Computed values

α-V2O5 (Pmmn) / DFT-r2SCAN / bulk modulus: 65 GPa; vs experimental value: bulk modulus = 50 GPa
GaBNSb (P3m1, #156) / DFT (LDA) / enthalpy of formation: -0.03 eV atom⁻¹
LaScPd₂Ga₂(101̄0) slab (P3̄m1, #164), t_film = 7.7 Å / r²SCAN+SOC / D(E) averaged from about 0.2 eV below to about 0.2 eV above E_F: 0.786 states/eV per atom
Y₂MgSi₂ (P4/mbm, #127) / DFT-r2SCAN / unscreened Drude plasma energy: 2.74 eV / minimum Drude plasma frequency over polarization directions: 2.40 eV / lowest volume plasmon energy E_p: 14.61 eV / percentage of solar radiation absorbed by an opaque slab: 53 % / T_lum (film thickness 10 nm): 22 % / width of the photon-energy range with hyperbolic dispersion: 0.00 eV